* RhAl5 (space group I4/mcm): GGA-PBEsol unit-cell volume (Z = 4) 391.9 Å³
* Li4SrAs2 (space group R-3m): r2SCAN+rVV10 unit-cell volume (hexagonal axes, 21 atoms) 399.2 Å³
* MnFe2Au (space group Pmm2): GGA-PBE (remark: not the ground state) unit-cell volume (4 atoms) 55.71 Å³
* Hf5Mn3 (space group P4/mmm): GGA-PBEsol unit-cell volume (Z = 1) 133.2 Å³, volume per atom 16.65 Å³
* C6H13ClN2 (space group Cmc21): HSE06+D3(BJ) unit-cell volume 719.7 Å³, number of formula units Z 4
* Hg3Ag (space group Cmmm): HSE unit-cell volume 180.2 Å³, number of formula units Z 2
* V4CrFe3 (space group C2): MACE-MPA-0 (machine-learned potential) unit-cell volume 194.7 Å³, number of atoms in the cell 16
* magnesium chloride (MgCl2) (space group Pnnm): SevenNet-0 (machine-learned potential) unit-cell volume 135.5 Å³, number of formula units Z 2
* MnFeNi6 (space group P4/mmm): MEAM (force field) unit-cell volume (8 atoms) 90.18 Å³
* CoNiSi4 (space group P4/mmm): GGA-PBEsol unit-cell volume 75.83 Å³, number of formula units Z 1
* D019 Co3Pt: EAM (force field) unit-cell volume (8 atoms) 93.90 Å³
* B2 TiOs (space group Pm-3m): PET-OMat-S (machine-learned potential) unit-cell volume (2 atoms) 29.67 Å³